Computed values

Within PET-OMat-S (machine-learned potential), rhombohedral TiNbCN (R3m) is found to have a volume of the conventional unit cell (hexagonal axes) of 127.3 Å³ and a number of atoms in the cell of 12. Na5Sn2 (R-3m) was studied in HSE06, where its volume of the conventional unit cell (hexagonal axes) equals 572.4 Å³ and its number of formula units Z equals 3. Within Stillinger-Weber (force field), HgS (P63mc) is found to have a volume of the conventional unit cell of 201.1 Å³ and a number of atoms in the cell of 8. orthorhombic CsSnClI2 (Pmmm) was studied in PBEsol, where its volume of the conventional unit cell (5 atoms) equals 203.2 Å³. Within HSE06, tetragonal ZnYSn2 (I4/mmm) is found to have a volume of the conventional unit cell of 186.1 Å³ and a number of atoms in the cell of 8. hexagonal ZnPb3 (P6_3/mmc) was studied in revPBE, where its volume of the conventional unit cell (Z = 2) equals 235.5 Å³ and its volume per atom equals 29.43 Å³. Within SevenNet-0 (machine-learned potential), tetragonal Sr2TiPbO6 (P4/mmm) is found to have a volume of the conventional unit cell of 139.6 Å³ and a number of formula units Z of 1. Within PET-MAD-S 1.6 (machine-learned potential), monoclinic Pd6Ag7Hg (C2) is found to have a volume of the conventional unit cell of 461.7 Å³ and a number of atoms in the cell of 28. Cs2SnI6 double perovskite was studied in PBEsol, where its volume of the conventional unit cell equals 1543 Å³ and its number of atoms in the cell equals 36. Within optB86b-vdW, tetragonal TmPO4 (I4_1/amd) is found to have a volume of the conventional unit cell of 278.2 Å³ and a number of formula units Z of 4. Within TM, rhombohedral SrCaSSe (R3m) is found to have a volume of the conventional unit cell (hexagonal axes) of 317.6 Å³ and a number of atoms in the cell of 12. cubic ZrSiO4 (F-43m) was studied in r2SCAN, where its volume of the conventional unit cell equals 560.7 Å³ and its number of atoms in the cell equals 24. rhombohedral Ni2CrOsO6 (R3) was studied in r²SCAN+U, where its volume of the conventional unit cell (hexagonal axes) equals 302.4 Å³ and its number of formula units Z equals 3. Within r2SCAN, rhombohedral NiVF6 (R-3) is found to have a volume of the conventional unit cell (hexagonal axes) of 284.6 Å³ and a number of formula units Z of 3. Within r2SCAN, ε-FeSi is found to have a volume of the conventional unit cell (8 atoms) of 87.84 Å³. Within r2SCAN, orthorhombic Sc6Ru3Rh2 (Immm) is found to have a volume of the conventional unit cell of 389.0 Å³ and a number of formula units Z of 2. Within PET-OMat-S (machine-learned potential), orthorhombic GeSc2TeS3 (Imm2) is found to have a volume of the conventional unit cell of 325.2 Å³ and a number of formula units Z of 2. Within MACE-MPA-0 (machine-learned potential), orthorhombic CdZn3S2Se2 (Amm2) is found to have a volume of the conventional unit cell (16 atoms) of 374.6 Å³. Within r²SCAN+rVV10, hexagonal SnSe2 (P6_3mc) is found to have a volume of the conventional unit cell (Z = 8) of 631.4 Å³ and a volume per atom of 26.31 Å³. Within MACE-MPA-0 (machine-learned potential), δ-TiH2 (Fm-3m) is found to have a volume of the conventional unit cell of 85.09 Å³ and a number of atoms in the cell of 12. Within PBE+D3(BJ), monoclinic VOF3 (P2_1/c) is found to have a volume of the conventional unit cell (Z = 4) of 278.4 Å³. orthorhombic LaNiIn3 (Pnma) was studied in r2SCAN, where its volume of the conventional unit cell equals 459.4 Å³ and its number of atoms in the cell equals 20. Co3Cu4Ga (P3m1) was studied in PBEsol, where its volume of the conventional unit cell (8 atoms) equals 91.50 Å³. Within r2SCAN, tetragonal RbSn4O8 (I4/m) is found to have a volume of the conventional unit cell of 376.2 Å³ and a number of atoms in the cell of 26. orthorhombic CsRbPt3S4 (Fmm2) was studied in PBEsol, where its volume of the conventional unit cell equals 924.1 Å³ and its number of formula units Z equals 4. Within r2SCAN, hexagonal CaInGa (P-6m2) is found to have a volume of the conventional unit cell of 143.8 Å³ and a number of formula units Z of 2. Within r²SCAN+D4, 2H-LiNbS2 is found to have a volume of the conventional unit cell of 125.4 Å³, a number of atoms in the cell of 8 and a volume per atom of 15.68 Å³. Within r2SCAN, trigonal NaLuF4 (P-3) is found to have a volume of the conventional unit cell of 416.5 Å³ and a number of atoms in the cell of 36. monoclinic K3RbAu2Sb2 (Pm) was studied in PBEsol, where its volume of the conventional unit cell equals 269.3 Å³ and its number of formula units Z equals 1. monoclinic BaCuF5 (C2/m) was studied in r2SCAN, where its volume of the conventional unit cell (14 atoms) equals 190.0 Å³. Within r2SCAN, NiPdAgIn (F-43m) is found to have a volume of the conventional unit cell of 248.8 Å³ and a number of formula units Z of 4. Y5C3P (Cmcm) was studied in r2SCAN, where its volume of the conventional unit cell (144 atoms) equals 2779 Å³.